Calculated properties

crystal  symmetry  theory  remark  result
Ag2 Na3 Pt1 Sn3  #36  r2SCAN  -  magnetic moment 0.00 μB/formula unit
Ac1 Te2  #129  PBE  -  net magnetic moment 0.00 μB/formula unit
NiAs-type chromium monotelluride  #194  PBE  -  net moment per formula unit 3.90 μB
F2 Li6 Mg1 Mo1 O6  #71  r2SCAN  -  total magnetic moment per formula unit 0.00 μB
BaCu4S4  I4/m  r²SCANh  -  magnetic moment 0.00 μB/formula unit
C1 Re3  #194  r2SCAN  -  magnetic moment 0.00 μB/formula unit
silica  #119  r2SCAN  -  total magnetic moment 0.00 μB/formula unit
Sr4CaYCu4Co2O14  C2/m  r²SCAN+U  -  magnetic moment 7.32 μB per formula unit
Te48 Zr25  #162  r2SCAN  -  magnetic moment per formula unit 0.00 μB
Co3 Fe8 Ni1  #164  r2SCAN  -  net magnetic moment 28.40 μB/formula unit
Re3 Ta1 Ti2  #65  r2SCAN  -  net moment 0.00 μB/formula unit
Cr4 P2 Si5 Zr4  #139  PBE  -  magnetic moment 0.00 μB/formula unit
HgIBr  Cmc21  PBE  -  net magnetic moment 0.00 μB/formula unit
Cl1 O3 Sm1 Ti1  #12  HSE06  4f moments left out  net moment per formula unit 0.00 μB
Na2MnSnTe4  Cm  PBE  another spin order may be lower  magnetic moment 3.55 μB per formula unit
As1 F4 Fe2 Y1  #5  r²SCAN+U  -  net magnetic moment 0.00 μB per formula unit
ytterbium arsenide  #225  BLYP  -  total magnetic moment per formula unit 0.00 μB
Co3 Fe1 Pd2  #164  HSEsol  another spin order may be lower  net magnetic moment 9.70 μB per formula unit
Cd1 S2 Sr1  #186  r2SCAN  -  net magnetic moment 0.00 μB per formula unit
In4 Ni6 Rb1  #164  r²SCAN+rVV10  the magnetic order is undecided  net moment 1.68 μB/formula unit
Fe1 Mn5  #65  LDA  other calculations of this phase find no net moment  total magnetic moment 19.61 μB/formula unit
In1 La3 O6  #148  r2SCAN  -  net magnetic moment 0.00 μB per formula unit
perovskite CaZrS3  Pnma  r2SCAN  -  net magnetic moment 0.00 μB per formula unit
NaCa3Zr4N8  R-3m  r2SCAN  the magnetic order is undecided  magnetic moment per formula unit 0.75 μB